Crystal	Space group	Functional	Result
GaMnPt₂	#225	RPBE	unit-cell volume 246.8 Å³; number of formula units Z 4
EuHCl	P4/nmm	SevenNet-0 (machine-learned potential)	unit-cell volume (6 atoms) 113.6 Å³
N₂OSiTi	#9	MACE-MPA-0 (machine-learned potential)	unit-cell volume (Z = 4) 287.4 Å³
In₄PSb₃	#115	WC	unit-cell volume 260.1 Å³; number of formula units Z 1; volume per atom 32.51 Å³
Ga₅P₄Sb	#82	r2SCAN	unit-cell volume 434.4 Å³; number of formula units Z 2
YbGdCu4	I-4m2	PBEsol	unit-cell volume (Z = 2) 191.6 Å³
CrO₃V	#161	r²SCAN+rVV10	unit-cell volume (hexagonal axes) 291.6 Å³; number of formula units Z 6
YTa3N6	P21/m	r2SCAN	unit-cell volume (Z = 2) 227.8 Å³; volume per atom 11.39 Å³